{"compound": "Ir₃LaB", "space_group": "Pm-3m", "method": "PET-OMat-S (machine-learned potential)", "lowest Γ-point phonon frequency excluding acoustic modes (imaginary reported as negative) [1/cm]": 55.40}
{"compound": "B-Nb₂O₅", "space_group": "C2/c", "method": "HSE06 hybrid DFT", "ion-clamped dielectric constant": 5.08, "lowest zone-centre optical mode frequency [1/cm]": 101, "wavenumber of the highest vibrational mode at the Brillouin zone center with TO–LO splitting [1/cm]": 1006}
{"compound": "In₄Cu₃AgTe₈", "space_group": "P1", "method": "r2SCAN+SOC", "remark": "The undoped crystal's own electrons and holes change the coefficient by 10 μV/K or more up to 10¹⁸ per cm³ at 600 K and up to 10¹⁹ at 900 K, and the second set's often at heavier doping and lower temperature too. Those values, of which some even have their sign reversed, hang on the gap, and on giving electrons and holes the same relaxation time. r2SCAN usually makes a gap too narrow. HSE06 gives these bands a gap of 0.75 eV", "largest principal value of the undoped σ/τ tensor at room temperature [×10¹⁸ per Ω m s]": 0.0031, "largest principal value of the undoped σ/τ tensor at 600 K [×10¹⁸ per Ω m s]": 0.14, "largest principal value of the undoped σ/τ tensor at 900 K [×10¹⁸ per Ω m s]": 0.61, "electrical conductivity divided by relaxation time (undoped, second-best conducting axis, 300 K) [×10¹⁸ per Ω m s]": 0.0031, "electrical conductivity divided by relaxation time (undoped, second-best conducting axis, 600 K) [×10¹⁸ per Ω m s]": 0.14, "electrical conductivity divided by relaxation time (undoped, second-best conducting axis, 900 K) [×10¹⁸ per Ω m s]": 0.60}
{"compound": "Ti6CuP2", "space_group": "P-62m", "method": "PBEsol+DMFT", "long-time d-shell moment in the paramagnet (maximum over sites) [μB]": 0.175, "largest instantaneous d-electron local moment [μB]": 1.652, "quasiparticle mass enhancement": 1.214}
{"compound": "Ir₃NiTi₄", "space_group": "I4/mmm", "method": "r2SCAN meta-GGA", "plasma frequency ω_p [eV]": 3.69, "square root of the mean-square Fermi velocity [×10⁵ m/s]": 2.68, "resistivity–mean free path product (ρλ) [×10⁻¹⁶ Ω m²]": 10.4, "minimum plasma frequency [eV]": 3.54, "max. plasma freq. [eV]": 3.97, "ρ × λ (best axis) [×10⁻¹⁶ Ω m²]": 9.54}
{"compound": "wurtz-stannite MgCu₂SiS₄(120)", "method": "r2SCAN+U", "surface formation energy [J/m^2]": 0.36}
{"compound": "Ni4PdAu", "space_group": "F-43m", "method": "r2SCAN meta-GGA", "L* value": 83, "a* (CIELAB colour)": -2, "colour coordinate b*": 2, "chroma C*": 3}
{"compound": "non-crystalline Si-B-Al-Zr-O (cation ratio Si:B:Al:Zr = 60:22:13:5)", "method": "r2SCAN meta-GGA", "remark": "a learned potential made the glass", "static relative permittivity ε_r": 4.482}
{"compound": "Ga₆CuCa", "space_group": "P4/mmm", "method": "r2SCAN+rVV10", "heat of formation [eV atom⁻¹]": -0.32}
{"compound": "Au₂Na₂Se₃S", "space_group": "Amm2", "method": "optB88-vdW", "m_h* (harmonic average over directions) [m_0]": 0.833}
{"compound": "AuCo₂Zr₆", "space_group": "Immm", "method": "r2SCAN meta-GGA", "DOS at the Fermi level (SOC included) [per eV per atom]": 0.86}
{"compound": "TmCo2Ge2", "space_group": "I4/mmm", "method": "PBEsol+SOC", "total magnetic moment per atom [Bohr magnetons per atom]": 0.24}
{"compound": "beta-Si3N4", "space_group": "P63/m", "system": "Mg on Si's site next to Si on N's site", "method": "PBE0", "complex binding energy (Mg_Si⁰ + Si_N¹⁺ ⇌ (Mg_Si–Si_N)¹⁺, isolated defects minus complex) [eV]": 5.30, "complex binding energy (Mg_Si¹⁻ + Si_N¹⁺ ⇌ (Mg_Si–Si_N)⁰, isolated defects minus complex) [eV]": 2.80, "complex binding energy (Mg_Si²⁻ + Si_N¹⁺ ⇌ (Mg_Si–Si_N)¹⁻, isolated defects minus complex) [eV]": 0.59, "complex binding energy (Mg_Si²⁻ + Si_N⁰ ⇌ (Mg_Si–Si_N)²⁻, isolated defects minus complex) [eV]": 0.30, "complex binding energy (Mg_Si²⁻ + Si_N¹⁻ ⇌ (Mg_Si–Si_N)³⁻, isolated defects minus complex) [eV]": -1.15}
{"compound": "ZnCoSi", "space_group": "P2₁/m", "method": "DFT (PBEsol)", "v_L (polycrystal) [km s⁻¹]": 5.992, "speed of sound (shear waves, polycrystal) [km s⁻¹]": 3.311, "Debye temperature from elastic wave velocities [K]": 463.6}
{"compound": "Ge₂BiSbSe₅", "space_group": "Cm", "system": "uniaxial [100] strain of -1%", "method": "DFT (PBEsol)", "volume per atom [Å³/atom]": 25.7}
{"compound": "Ag₄TiHf", "space_group": "P4/mmm", "method": "r2SCAN meta-GGA", "absorptive part of the interband relative permittivity at 3 eV": 11, "absorptive part of the interband relative permittivity at 5 eV": 9.2}